PBE gives TmCo2Si2 (space group I4/mmm, #139) (remark: other calculations of this phase find no net moment) a total magnetic moment of 1.45 μB/formula unit.
HSE06 predicts that Ca4DyO5 (space group I4/m, #87) (remark: 4f moments left out) has a total spin moment per formula unit of 0.00 μB.
PBEsol predicts that YTi4Cu3O12 (space group Im-3) has a total magnetic moment of 2.00 μB per formula unit.
r2SCAN+U gives Fe2F5 (space group P-1) a total magnetic moment of 0.00 μB per formula unit.
r2SCAN gives Bi2WO6 (space group Pca21) a magnetic moment per formula unit of 0.00 μB.
r2SCAN+U predicts that Ho5Cr2O12 (space group C2, #5) (remark: 4f moments left out; the magnetic order is undecided) has a magnetic moment per formula unit of 3.00 μB.
r2SCAN predicts that DyAlO3 (space group Imma, #74) (remark: 4f moments left out) has a total magnetic moment per formula unit of 0.00 μB.
r2SCAN predicts that Hf2Nb2Mn6GaAl (space group R3m) has a magnetic moment per formula unit of 0.09 μB.
PBE gives MgCdCo4O6 (space group P3m1, #156) (remark: another spin order may be lower) a magnetic moment of 11.97 μB per formula unit.
r2SCAN+U predicts that Cu4MgCo5O10 (space group Pm) has a total magnetic moment per formula unit of 0.00 μB.
r2SCAN predicts that Ba3Pd2Bi2S (space group R-3m, #166) has a net magnetic moment of 0.00 μB/formula unit.
r2SCAN predicts that Sc4MoN4 (space group P4/nmm, #129) (remark: the magnetic order is undecided) has a magnetic moment of 0.00 μB per formula unit.